Calculated properties

When TlBr4 (C2/m) is calculated with r²SCAN+rVV10, the main component Vzz of the EFG tensor at Tl is -1.00 ×10²¹ V/m² and the (Vxx − Vyy)/Vzz at the Tl site is 0.39.

We ran r2SCAN meta-GGA on CaMgGa (Pnma) and found that its main component Vzz of the EFG tensor at Ca is 1.13 ×10²¹ V/m², its (Vxx − Vyy)/Vzz at the Ca site is 0.27, its absolute value of eQV_zz/h at the calcium nucleus is 1.11 MHz, its max. NQR freq. (Ca) is 0.236 MHz, its main component Vzz of the EFG tensor at Mg is 0.48 ×10²¹ V/m² and its (Vxx − Vyy)/Vzz at the Mg site is 0.53.

When Cu7AlSe8 (C2) is calculated with r2SCAN meta-GGA, the main component Vzz of the EFG tensor at Al is 0.11 ×10²¹ V/m², the (Vxx − Vyy)/Vzz at the Al site is 0.02, the absolute value of eQV_zz/h at the aluminum nucleus is 0.404 MHz and the max. NQR freq. (Al) is 0.121 MHz.

When elpasolite-type (NH4)2NaGaF6 is calculated with r2SCAN meta-GGA, the main component Vzz of the EFG tensor at Na is 0.00 ×10²¹ V/m², the main component Vzz of the EFG tensor at Ga is 0.00 ×10²¹ V/m², the main component Vzz of the EFG tensor at N is 0.00 ×10²¹ V/m², the main component Vzz of the EFG tensor at H is 3.25 ×10²¹ V/m², the (Vxx − Vyy)/Vzz at the H site is 0.00 and the absolute value of eQV_zz/h at the hydrogen nucleus is 0.224 MHz.

When C12H12N2O6 (P-1) is calculated with r²SCAN+rVV10, the main component Vzz of the EFG tensor at N is -3.22 ×10²¹ V/m², the (Vxx − Vyy)/Vzz at the N site is 0.91, the absolute value of eQV_zz/h at the nitrogen nucleus is 1.59 MHz and the max. NQR freq. (N) is 1.55 MHz.

We ran r2SCAN meta-GGA on Bi6MoO12 (R-3) and found that its main component Vzz of the EFG tensor at Bi is -29.9 ×10²¹ V/m², its (Vxx − Vyy)/Vzz at the Bi site is 0.67, its absolute value of eQV_zz/h at the bismuth nucleus is 305 MHz, its max. NQR freq. (Bi) is 48.9 MHz, its main component Vzz of the EFG tensor at Mo is 0.58 ×10²¹ V/m² and its (Vxx − Vyy)/Vzz at the Mo site is 0.00.

When La2InBi (Cmcm) is calculated with r²SCAN+rVV10, the main component Vzz of the EFG tensor at In is -11.1 ×10²¹ V/m², the (Vxx − Vyy)/Vzz at the In site is 0.64, the absolute value of eQV_zz/h at the indium nucleus is 207 MHz, the max. NQR freq. (In) is 33.3 MHz, the main component Vzz of the EFG tensor at Bi is -7.50 ×10²¹ V/m² and the (Vxx − Vyy)/Vzz at the Bi site is 0.08.

When TiMnCu4Al2 (P4/mmm) is calculated with r2SCAN meta-GGA, the main component Vzz of the EFG tensor at Ti is -1.43 ×10²¹ V/m², the (Vxx − Vyy)/Vzz at the Ti site is 0.00, the absolute value of eQV_zz/h at the titanium nucleus is 8.54 MHz, the max. NQR freq. (Ti) is 1.83 MHz, the main component Vzz of the EFG tensor at Mn is 0.37 ×10²¹ V/m² and the (Vxx − Vyy)/Vzz at the Mn site is 0.00.

We ran r2SCAN meta-GGA on SrZrP2 (R3m) and found that its main component Vzz of the EFG tensor at Sr is -7.04 ×10²¹ V/m², its (Vxx − Vyy)/Vzz at the Sr site is 0.00, its absolute value of eQV_zz/h at the strontium nucleus is 51.9 MHz, its max. NQR freq. (Sr) is 8.65 MHz, its main component Vzz of the EFG tensor at Zr is -2.47 ×10²¹ V/m² and its (Vxx − Vyy)/Vzz at the Zr site is 0.00.

When Cs2CeAu2Se4 (C2/m) is calculated with r²SCAN+rVV10, the main component Vzz of the EFG tensor at Cs is -6.46 ×10²¹ V/m², the (Vxx − Vyy)/Vzz at the Cs site is 0.08, the absolute value of eQV_zz/h at the cesium nucleus is 0.536 MHz and the max. NQR freq. (Cs) is 0.115 MHz.

When Ca3Ni3Cu (Cmcm) is calculated with r2SCAN meta-GGA, the main component Vzz of the EFG tensor at Cu is -3.93 ×10²¹ V/m², the (Vxx − Vyy)/Vzz at the Cu site is 0.71, the absolute value of eQV_zz/h at the copper nucleus is 20.9 MHz and the max. NQR freq. (Cu) is 11.3 MHz.

We ran r2SCAN meta-GGA on LaPd2H3 (Cc) and found that its main component Vzz of the EFG tensor at La is -10.3 ×10²¹ V/m², its (Vxx − Vyy)/Vzz at the La site is 0.93, its absolute value of eQV_zz/h at the lanthanum nucleus is 51.2 MHz and its max. NQR freq. (La) is 9.96 MHz.

When Hf2Co3Si (P63/mmc) is calculated with r2SCAN meta-GGA, the main component Vzz of the EFG tensor at Hf is 5.65 ×10²¹ V/m², the (Vxx − Vyy)/Vzz at the Hf site is 0.00, the absolute value of eQV_zz/h at the hafnium nucleus is 460 MHz, the max. NQR freq. (Hf) is 98.6 MHz, the main component Vzz of the EFG tensor at Co is -1.47 ×10²¹ V/m² and the (Vxx − Vyy)/Vzz at the Co site is 0.88.

We ran r2SCAN meta-GGA on Ca2Co2Sn2C (C2/m) and found that its main component Vzz of the EFG tensor at Ca is -0.81 ×10²¹ V/m², its (Vxx − Vyy)/Vzz at the Ca site is 0.48, its absolute value of eQV_zz/h at the calcium nucleus is 0.795 MHz, its max. NQR freq. (Ca) is 0.166 MHz, its main component Vzz of the EFG tensor at Co is 3.83 ×10²¹ V/m² and its (Vxx − Vyy)/Vzz at the Co site is 0.31.

When K2Mg(SeO3)2 (R-3m) is calculated with r2SCAN meta-GGA, the main component Vzz of the EFG tensor at K is -1.39 ×10²¹ V/m², the (Vxx − Vyy)/Vzz at the K site is 0.00, the absolute value of eQV_zz/h at the potassium nucleus is 2.03 MHz, the max. NQR freq. (K) is 1.01 MHz, the main component Vzz of the EFG tensor at Mg is -0.30 ×10²¹ V/m² and the (Vxx − Vyy)/Vzz at the Mg site is 0.00.

We ran r2SCAN meta-GGA on Hf6C5O (C2/m) and found that its main component Vzz of the EFG tensor at O is -0.06 ×10²¹ V/m², its (Vxx − Vyy)/Vzz at the O site is 0.40, its absolute value of eQV_zz/h at the oxygen nucleus is 0.036 MHz and its max. NQR freq. (O) is 0.011 MHz.